Computed values

With r2SCAN, we obtain for Lu<sub>3</sub>Fe<sub>2</sub>Co<sub>6</sub>Ni [R-3m] a volume of the unit cell (hexagonal axes, Z = 3) of 512.3 Å³. Calculations on ZrRuCoSi2 [I-4m2] with HISS yield a volume of the unit cell of 141.4 Å³, a number of formula units Z of 2 and a volume per atom of 14.14 Å³. With PET-OMat-S (machine-learned potential), we obtain for Cs<sub>2</sub>Cd<sub>3</sub>N<sub>2</sub>S [P6/mmm] a conventional cell volume of 304.6 Å³, a number of atoms in the cell of 8 and a volume per atom of 38.07 Å³. Calculations on CsNaMnBr<sub>4</sub> [P2<sub>1</sub>/m] with r2SCAN+U+rVV10 yield a cell volume V (14 atoms) of 471.4 Å³. Calculations on Fe7Ru [Fm-3m] with r2SCAN yield a cell volume V of 402.3 Å³, a number of atoms in the cell of 32 and a volume per atom of 12.57 Å³. Calculations on RuB2-type osmium diboride with PBEsol yield a unit-cell volume of 54.31 Å³ and a number of atoms in the cell of 6. With vdW-DF-cx, we obtain for GaS [R-3m] a unit cell volume (hexagonal axes) of 257.7 Å³ and a number of atoms in the cell of 12. With PBEsol, we obtain for MnPt<sub>5</sub>As [P4/mmm] a unit-cell volume (Z = 1) of 108.4 Å³. Calculations on M'-YTaO4 [P2/c] with vdW-DF yield a volume of the unit cell (12 atoms) of 155.6 Å³. With TM, we obtain for CaInSeS [R3m] a unit cell volume (hexagonal axes, 12 atoms) of 290.2 Å³. With LDA, we obtain for TiGeSi [Imm2] a unit cell volume of 86.47 Å³ and a number of atoms in the cell of 6. With r2SCAN+rVV10, we obtain for Sr<sub>5</sub>SiSb<sub>2</sub> [Pnma] a cell volume (32 atoms) of 1135 Å³.